Task: estimate the DFT-LDA result for cobalt nickel silicide (CoNi2Si2) (space group No. 139) (on the lattice of WNi2Si2).
Answer: calculated Eg 0.00 eV

Task: estimate the HSEsol result for AlBN2 (space group No. 156).
Answer: calculated Eg 3.31 eV

Q: What does r2SCAN+U give for magnesium nickel niobium oxide (Mg30NiNbO32) (space group No. 123)?
A: The calculated Eg is 0.76 eV.

Task: estimate the HSE06 hybrid DFT result for the (100) surface of La3CoBi (space group I4/mcm) (11.2 Å film).
Answer: calculated Eg 0.00 eV

Q: What does sX-LDA give for CsK4H5 (space group C2/m) (-1.5% biaxial strain in the (001) plane, other dimensions held)?
A: The calculated Eg is 3.18 eV.

Q: What does HSE06 hybrid DFT give for strontium rhodium hafnium oxide (Sr4Rh2HfO9) (space group No. 150)?
A: The calculated Eg is 3.85 eV.

Task: estimate the HSEsol result for a (101) slab of gadolinium cobalt boride (GdCo2B2) (about 10 Å thick, with Pt for the outermost Co).
Answer: calculated Eg 0.00 eV

Q: What does RS-DDH give for Cs2Mg2SbBi (space group P4mm)?
A: The calculated Eg is 1.29 eV.